Computed values

CuScSnS3 (No. 36), Mössbauer signal from 119Sn nuclei by r2SCAN meta-GGA => isomer shift against CaSnO3 or SnO2 (Sn) 3.77 mm/s, quadrupole splitting (Sn) 0.70 mm/s, field gradient Vzz (Sn) -8.41 ×10²¹ V/m², field gradient's asymmetry (Sn) 0.02
Tl3Sn2TaSe6 (No. 12), Mössbauer signal from 119Sn nuclei by r2SCAN+rVV10 => isomer shift against CaSnO3 or SnO2 (Sn) 3.53 mm/s, quadrupole splitting (Sn) 0.08 mm/s, field gradient Vzz (Sn) -0.89 ×10²¹ V/m², field gradient's asymmetry (Sn) 0.37
SnCl4 (P21/c), 119Sn Mössbauer spectrum by r2SCAN+rVV10 => isomer shift against CaSnO3 or SnO2 (Sn) 0.91 mm/s, quadrupole splitting (Sn) -0.08 mm/s, field gradient Vzz (Sn) 0.84 ×10²¹ V/m², field gradient's asymmetry (Sn) 0.85
Cs2TiSnO4 (No. 59), Mössbauer signal from 119Sn nuclei by r2SCAN meta-GGA => isomer shift against CaSnO3 or SnO2 (Sn) 2.70 mm/s, quadrupole splitting (Sn) 2.41 mm/s, field gradient Vzz (Sn) -26.5 ×10²¹ V/m², field gradient's asymmetry (Sn) 0.78
Sc3Ir2Sn3 (No. 189), Mössbauer signal from 119Sn nuclei by r2SCAN meta-GGA => isomer shift against CaSnO3 or SnO2 (Sn) 1.87 mm/s, quadrupole splitting (Sn) 1.02 mm/s, field gradient Vzz (Sn) -12.3 ×10²¹ V/m², field gradient's asymmetry (Sn) 0.15
In2SnBi3 (No. 11), Mössbauer signal from 119Sn nuclei by r2SCAN+rVV10 => isomer shift against CaSnO3 or SnO2 (Sn) 2.57 mm/s, quadrupole splitting (Sn) -0.77 mm/s, field gradient Vzz (Sn) 8.57 ×10²¹ V/m², field gradient's asymmetry (Sn) 0.74